Simulation summary

r2SCAN+rVV10 run on RbMg2Cd2As3 (R-3m) finished: Rb 4p PDOS per atom integrated over occupied states = 6.0, centroid of the occupied Rb 4p PDOS (E_VBM = 0) = -11.71 eV, Cd 4d PDOS per atom integrated over occupied states = 10, centroid of the occupied Cd 4d PDOS (E_VBM = 0) = -8.75 eV, As 4s PDOS per atom integrated over occupied states = 1.8, centroid of the occupied As 4s PDOS (E_VBM = 0) = -10.72 eV
r2SCAN run on Ta4Nb2W3 (P-3m1) finished: mean Bader charge on tantalum atoms = 0.41 e, mean Bader charge on niobium atoms = 0.35 e, mean Bader charge on tungsten atoms = -0.78 e